r²SCAN predicts that Bi2 Sc1 Ti2 Zr1 (No. 107) has an atomic volume of 21.9 Å³ per atom.
r²SCAN gives Ge2 Sb1 Ti5 (No. 140) a CIE 1976 lightness of 75, an a* (CIELAB colour) of 1, a yellowness (b*) of 3 and a C*$_{ab}$ of 3.
r²SCAN gives aragonite-type EuCO$_3$ (evaluated at temperature T = 300 K) a cubic anharmonic force as a percentage of the harmonic force at classical thermal displacements of 14, a four-phonon share of heat-carrying phonon scattering in per cent of 11 and a tunnelling contribution as a percentage of thermal conductivity of 8.
HSE06 + SOC predicts that La3Ge3Cl2 (C2/m) has an undoped electrical conductivity normalised by relaxation time τ (third principal axis, 300 K) of 11 ×10¹⁸ per Ω m s, an undoped electrical conductivity normalised by relaxation time τ (third principal axis, 600 K) of 10 ×10¹⁸ per Ω m s and an undoped electrical conductivity normalised by relaxation time τ (third principal axis, 900 K) of 9.3 ×10¹⁸ per Ω m s.
r²SCAN gives Mg1 Se4 Zr2 (No. 10) a zirconium 4d density of states at the Fermi energy per eV per zirconium atom of 1.10 and a selenium 4p density of states at the Fermi energy per eV per selenium atom of 0.11.
r²SCAN gives MgCu2Ga4 (C2/m) a bare conduction-electron plasma energy E$_p$ of 6.90 eV, a minimum unscreened ħω_p over polarizations of 6.01 eV, a lowest volume plasmon energy E$_p$ of 13.83 eV, a plasmonic figure of merit −ε′/ε″ at 633 nm of 0.66, a solar-weighted absorptance of an optically thick sample of 24 % and a daylight transmittance of a 10 nm film of 12 %.
r2SCAN+U predicts that Na4FePtO6 (C2) (at 300 K) has a lattice contribution to the thermal conductivity of 5.2 W/(m K), an isotopically pure lattice thermal conductivity of 5.2 W/(m K), a κ$_L$ at 100 nm grain size of 3.8 W/(m K), a lattice component of thermal diffusivity of 1.7 mm²/s, an isochoric heat capacity per unit volume of 3.05 MJ/(m³ K) and a specific-heat-weighted anharmonic phonon linewidth in percent of frequency of 2.1.
r²SCAN predicts that Cu2 Y3 (No. 127) has a CIE 1976 lightness of 77, an a* (CIELAB colour) of 7, a yellowness (b*) of 10 and a C*$_{ab}$ of 13.